{"compound": "inverse spinel Mg₂SnO₄", "space_group": "Imma, orthorhombic", "method": "r²SCAN", "softest optical mode frequency at q = 0 (negative if unstable) [1/cm]": 122.8, "mean clamped-ion dielectric constant": 3.242, "directionally averaged long-wavelength refractive index": 1.800}
{"compound": "Sn2Cd3SeTe4", "space_group": "R-3m", "system": "on the lattice of Sn2Ge3SeTe4", "method": "r2SCAN+rVV10", "softest optical mode frequency at q = 0 (negative if unstable) [1/cm]": 31.18}
{"compound": "Rb₄Li₂BiSb", "space_group": "Amm2, orthorhombic", "system": "uniaxial strain ∥ [001]: -1.5%", "method": "HSE06", "softest optical mode frequency at q = 0 (negative if unstable) [1/cm]": 41.02}
{"compound": "YGaCO", "space_group": "R-3m", "system": "on the lattice of ScGaCO", "method": "SevenNet-l3i5+D3(BJ) (machine-learned potential)", "softest optical mode frequency at q = 0 (negative if unstable) [1/cm]": 80.39}